MgCdSi2P4 (space group I-4), interstitial Ni | the study of a defect (r²SCAN, against HSE06's band edges) | energy of formation of the defect with the Fermi energy at the gap centre, in the growth limit that favours it: 1.37 eV | ΔE_f of the interstitial (E_F at mid-gap, μ of the pure element): 0.73 eV
beta-tantalum oxynitride, interstitial copper (Cu_i) | the study of a defect (r²SCAN, against HSE06's band edges) | energy of formation of the defect with the Fermi energy at the gap centre, in the growth limit that favours it: 2.33 eV | ΔE_f of the interstitial (E_F at mid-gap, μ of the pure element): 2.33 eV
Ca4CdO5 (space group C2/m), Na on Ca's site | the study of a defect (r²SCAN, against HSE06's band edges, with one trapped carrier's self-interaction removed) | energy of formation of the defect with the Fermi energy at the gap centre, in the growth limit that favours it: -0.53 eV
monoclinic bismuth titanate, interstitial fluorine (F_i) | the study of a defect (r²SCAN, against HSE06's band edges) | energy of formation of the defect with the Fermi energy at the gap centre, in the growth limit that favours it: 1.30 eV | E_f(F_i) at E_F = E_VBM + E_g/2 with μ_F at its elemental value: -1.71 eV
rhombohedral ZnAlPSe (space group R3m, no. 160), substitutional silicon impurity at the phosphorus site (Si_P) | the study of a defect (r²SCAN, against HSE06's band edges, with one trapped carrier's self-interaction removed) | energy of formation of the defect with the Fermi energy at the gap centre, in the growth limit that favours it: 0.95 eV
orthorhombic ordered La2Te1.5S1.5 (space group Pmc21, no. 26), interstitial hydrogen (H_i) | the study of a defect (r²SCAN+rVV10, against HSE06's band edges) | energy of formation of the defect with the Fermi energy at the gap centre, in the growth limit that favours it: 1.04 eV
zircon-type scandium phosphate, interstitial zinc (Zn_i) | the study of a defect (r²SCAN, against HSE06's band edges) | energy of formation of the defect with the Fermi energy at the gap centre, in the growth limit that favours it: 2.65 eV | ΔE_f of the interstitial (E_F at mid-gap, μ of the pure element): 2.65 eV
monoclinic Ge5As4 (space group C2/m, no. 12), substitutional indium impurity at the germanium site (In_Ge) | the study of a defect (r²SCAN, against HSE06's band edges) | energy of formation of the defect with the Fermi energy at the gap centre, in the growth limit that favours it: 0.86 eV
rhombohedral CdIn4As4S (space group R3m, no. 160), interstitial nitrogen (N_i) | the study of a defect (r²SCAN+rVV10, against HSE06's band edges, with one trapped carrier's self-interaction removed) | energy of formation of the defect with the Fermi energy at the gap centre, in the growth limit that favours it: 3.81 eV | ΔE_f of the interstitial (E_F at mid-gap, μ of the pure element): 2.78 eV
monoclinic gallium telluride, native gallium interstitial (Ga_i) | the study of a defect (r²SCAN+rVV10, against HSE06's band edges) | energy of formation of the defect with the Fermi energy at the gap centre, in the growth limit that favours it: 1.48 eV | ΔE_f of the interstitial (E_F at mid-gap, μ of the pure element): 1.48 eV
SnS2 (space group Fd-3m), Al on Sn's site | the study of a defect (r²SCAN, against HSE06's band edges, with one trapped carrier's self-interaction removed) | energy of formation of the defect with the Fermi energy at the gap centre, in the growth limit that favours it: 0.86 eV
rhombohedral LaAg3Sb2S6 (space group R3, no. 146), substitutional palladium impurity at the silver site (Pd_Ag) | the study of a defect (r²SCAN+rVV10, against HSE06's band edges) | energy of formation of the defect with the Fermi energy at the gap centre, in the growth limit that favours it: 0.58 eV